Computed values

Task: estimate the r2SCAN result for Ba3Al2Ge2 (space group C2/m).
Answer: interband ε2 (3 eV) 14 and interband ε2 (5 eV) 5.3

Q: What does r²SCAN+rVV10 give for Cd2SnSiAs4 (space group I-42m, no. 121)?
A: The interband ε2 (0.5 eV) is 3.6, the interband ε2 (0.75 eV) is 4.6, the interband ε2 (1 eV) is 6.3, the interband ε2 (1.25 eV) is 4.5, the interband ε2 (1.5 eV) is 4.2 and the interband ε2 (2 eV) is 4.9.

Q: What does r2SCAN give for Zr2TiAgC (space group P4/mmm, no. 123)?
A: The interband ε2 (3 eV) is 13 and the interband ε2 (5 eV) is 10.

Task: estimate the r2SCAN result for Ce2Ni2Sn (space group Immm).
Answer: interband ε2 (3 eV) 15 and interband ε2 (5 eV) 7.1